DFT results

| Crystal | Space group | Method | Result |
|---|---|---|---|
| TeS2 | Pbcn | r2SCAN+rVV10 | E_f 0.1 eV/atom |
| P4/nmm LaOF(100) on Pca21 ZrO2(110) | - | r2SCAN+rVV10 with HSE06 band edges | valence band offset ΔEv (positive if lower in the substrate) -0.216 eV; conduction band offset ΔEc (positive if lower in the substrate) 0.676 eV |
| Cr3B7O13Br | F-43c | r2SCAN+U | mean onsite force constant of the chromium atoms 202 N/m; mean onsite force constant of the boron atoms 525 N/m; mean onsite force constant of the oxygen atoms 429 N/m; mean onsite force constant of the bromine atoms 45 N/m |
| FeHf3Sc3Te2 | #38 | r2SCAN | magnitude of the spin contribution to the iron magnetic moment in the presence of SOC 1.54 Bohr magnetons; net spin magnetic moment including spin–orbit interaction 1.34 μB per formula unit |